Simulation summary

We ran r²SCAN on LaRhZn₄ (F-43m) and found that its ΔE_hull is 107 meV atom⁻¹, its cohesive energy of the solid is 2.93 eV per atom and its density is 8.30 g/cm3.
We ran r²SCAN on KAmO2(CO3) (P63/mmc) and found that its hole eff. mass (ab plane) is 1.2 m₀.
We ran r²SCAN on Sr₂InF₇ (P2₁/c) and found that its stiffness coefficient c46 is 1.8 GPa.
We ran LDA on RuPd₅Pt₃ (Imm2) (remark: doubtful) and found that its magnetization M is 0.00 Bohr magnetons per atom.